At the RPA+ on r2SCAN's orbitals level, diffusion of zinc-site scandium via zinc vacancies in wurtzite ZnO (singly negative) (remark: this method missed its lab check) shows a migration barrier (within the (0 0 1) plane) of 1.33 eV.
According to HSE06, diffusion of oxygen-site sulfur via oxygen vacancies in zircon-type HfSiO4 (doubly positive) (remark: this method missed its lab check) has a migration barrier (in all three dimensions) of 2.51 eV.
According to HSE06, diffusion of oxygen-site sulfur via oxygen vacancies in rutile GeO2 (doubly positive) has a migration barrier (within the (0 0 1) plane) of 2.16 eV.
According to r2SCAN, bromine hopping between interstitial positions in wurtzite BeO (singly positive) has a migration barrier (within the (0 0 1) plane) of 2.18 eV and a upper bound on the migration barrier (in all three dimensions) of 2.31 eV.
At the HSE06 level, Si migration by the interstitial mechanism in LiTaO3 in R3c (rhombohedral, charge +2) shows a migration barrier (in all three dimensions) of 3.02 eV.
At the r2SCAN level, Cl migration by the interstitial mechanism in BAs (zinc-blende, charge +1) (remark: this method missed its lab check) shows a migration barrier (in all three dimensions) of 1.65 eV.
At the r2SCAN level, hydrogen hopping between interstitial positions in rock-salt MgO (singly positive) (remark: this method missed its lab check) shows a migration barrier (in all three dimensions) of 0.34 eV.
At the HSE06 level, chlorine hopping between interstitial positions in diamond-cubic Ge (singly positive) shows a migration barrier (in all three dimensions) of 1.89 eV.
According to r2SCAN, manganese hopping between interstitial positions in bulk 2H-WSe2 (doubly positive, unpaired electrons: 5) has a migration barrier (within the (0 0 1) plane) of 0.80 eV and a upper bound on the migration barrier (in all three dimensions) of 3.59 eV.
At the r2SCAN level, platinum hopping between interstitial positions in monoclinic ZrO2 (doubly positive) shows a migration barrier (along [1 0 1]) of 3.71 eV and a upper bound on the migration barrier (in all three dimensions) of 3.78 eV.
At the r2SCAN on a learned potential's paths level, O migration by the vacancy mechanism in Gd2O3 in Ia-3 (charge: -2, path: the easiest) shows a migration barrier of 0.94 eV.
At the r2SCAN on a learned potential's paths level, V_{F} migration in monoclinic Rb2Bi2(SeO3)3F2 in Cm, #8 (ion charge: -1, path: the easiest) shows a migration barrier of 0.48 eV.
At the r2SCAN on a learned potential's paths level, V_{Ru} migration in hexagonal MoRu7 in P-6m2, #187 (path: the easiest) shows a migration barrier of 2.13 eV.
According to RPA+ on r2SCAN's orbitals, hafnium hopping between interstitial positions in zinc-blende GaAs (singly positive, unpaired electrons: 3) (remark: The search reached its limit of time before it had tried every likely hop, so a lower path is likelier than usual; If the spin changes on the way, to 1 unpaired electrons, the barrier in r2SCAN could be as low as 0.88 eV) has a migration barrier (in all three dimensions) of 1.82 eV.
At the HSE06 on a learned potential's paths level, V_{Ag} migration in tetragonal AgInSe2 (ion charge: 1, path: the easiest) shows a migration barrier of 0.60 eV.
At the RPA+ on r2SCAN's orbitals level, zinc hopping between interstitial positions in diamond-cubic Si (doubly positive) shows a migration barrier (in all three dimensions) of 0.40 eV.
According to HSE06 on a learned potential's paths, O migration by the vacancy mechanism in Hf3ZrO8 in P-1 (charge: -2, path: the easiest) has a migration barrier of 0.85 eV.
At the r2SCAN level, diffusion of platinum-site zirconium via platinum vacancies in fcc Pt shows a migration barrier (in all three dimensions) of 1.39 eV, a top of the highest hop in which the guest moves of 1.39 eV, an activation energy of diffusion of 2.00 eV, a vacancy formation energy of 0.58 eV and a solute-vacancy binding energy (positive if they attract) of -0.03 eV.
At the r2SCAN on a learned potential's paths level, nickel hopping between interstitial positions in orthorhombic YMgNi2 in Amm2, #38 (path: the easiest) shows a migration barrier of 0.32 eV.
According to r2SCAN+rVV10 on a learned potential's paths, Te migration by the vacancy mechanism in ZnTe in F-43m (charge: -2, path: the easiest) has a migration barrier of 1.85 eV.
According to r2SCAN, diffusion of titanium-site gallium via titanium vacancies in C54 TiSi2 has a migration barrier (along [1 0 -1]) of 3.68 eV, a top of the highest hop in which the guest moves of 2.35 eV and a upper bound on the migration barrier (in all three dimensions) of 4.05 eV.